crystal  space group  theory  remark  result
Ca3La2O12Sb2Sr  No. 1  r2SCAN+rVV10  -  total spin moment per formula unit 0.00 μB
Mo2Ir2PtB5  Imm2  DFT-r2SCAN  -  net magnetic moment 0.00 μB per formula unit
Mg3Sm2Zn  No. 166  DFT-r2SCAN  4f moments left out  total magnetic moment 0.00 μB per formula unit
ilmenite-type MnNiO3  R-3  DFT (LDA)  -  total magnetic moment 0.98 μB per formula unit
Al4C3Mo  No. 194  DFT-r2SCAN  the magnetic order is undecided  net magnetic moment 0.66 μB/formula unit
Ca2Pt3O8  R-3m  DFT-PBE  -  net moment 0.00 μB/formula unit
CoO6PSb  No. 2  r2SCAN+U+rVV10  -  magnetic moment 0.00 μB per formula unit
alpha-PbO2  Pbcn  r2SCAN+rVV10  -  magnetic moment per formula unit 0.00 μB
manganese bismuth  No. 194  rVV10  -  net magnetic moment 3.44 μB/formula unit
AsRhY  No. 189  DFT-r2SCAN  -  total spin moment per formula unit 0.00 μB
Na2La4Ge2Te3  P-3m1  DFT-r2SCAN  -  magnetic moment 0.00 μB per formula unit
Ni2Pd  P2/m  DFT-r2SCAN  -  total spin moment per formula unit 2.01 μB
ZrFe5  F-43m  r2SCAN+rVV10  -  magnetic moment per formula unit 11.70 μB
BiLaO2Se  No. 63  r2SCAN+rVV10  -  magnetic moment per formula unit 0.00 μB
Co3Ni3Pt  No. 176  DFT-r2SCAN  -  total magnetic moment per formula unit 8.42 μB
CoI2O3Sb2  No. 2  r2SCAN+U+rVV10  -  total magnetic moment 0.00 μB/formula unit